DFT results

formula & symmetry & method & result \\
\hline
Ga$_{3}$Co$_{2}$Zr$_{3}$ & Cmcm, #63 & r²SCAN & states at the Fermi level per eV per atom of its element (Zr 4d) 0.67; states at the Fermi level per eV per atom of its element (Co 3d) 0.76; states at the Fermi level per eV per atom of its element (Ga 4s) 0.019; states at the Fermi level per eV per atom of its element (Ga 4p) 0.26 \\
MnRh2Al3 & P4/mmm & r²SCAN & states at the Fermi level per eV per atom of its element (Mn 3d) 0.53; states at the Fermi level per eV per atom of its element (Rh 4d) 0.18; states at the Fermi level per eV per atom of its element (Al 3p) 0.13 \\
PdAu3Sn4 & P2/c & r²SCAN & states at the Fermi level per eV per atom of its element (Pd 4d) 0.19; states at the Fermi level per eV per atom of its element (Au 5d) 0.091; states at the Fermi level per eV per atom of its element (Sn 5s) 0.087; states at the Fermi level per eV per atom of its element (Sn 5p) 0.49 \\
Ga$_{2}$CuCa & R-3m, #166 & r²SCAN & states at the Fermi level per eV per atom of its element (Ca 3d) 0.37; states at the Fermi level per eV per atom of its element (Cu 3d) 0.10; states at the Fermi level per eV per atom of its element (Ga 4s) 0.041; states at the Fermi level per eV per atom of its element (Ga 4p) 0.40 \\